Calculated properties

* CaIrGa<sub>4</sub> intermetallic (space group Pmma), point defect Ge<sub>Ga</sub> (next to 2 Ca, 8 Ga and 2 Ir), on 1 of 16 sublattice sites: HSE density of states within about 0.4 eV of the Fermi level 0.161 states/eV per atom
* AuGeP2 (space group I-42d), neutral Ge-on-P antisite, 32-atom cell: MS0 density of states within about 0.4 eV of the Fermi level 0.380 states/eV per atom